- hexagonal Au<sub>6</sub>BaSb<sub>4</sub> in P-6: r²SCAN electrons per atom (filled shells, Sb 5p) 3.6, band centre from the Fermi level (filled shells, Sb 5p) -3.63 eV